Calculated properties

Crystal	Space group	System	Theory	Cutoff frequency for 50% of the phonon heat transport [cm⁻¹]	Cutoff frequency for 90% of the phonon heat transport [cm⁻¹]
AsO₄Sc	Cmcm	at 300 K	DFT (r2SCAN)	80	242
AsRuTa	F4̄3m	at 600 K	DFT (r2SCAN)	83	172
In6TeO12	R-3	at 300 K	DFT (r2SCAN)	48	140
O₆PrSbSr₂	P2₁/c	at 300 K	DFT (r2SCAN)	56	187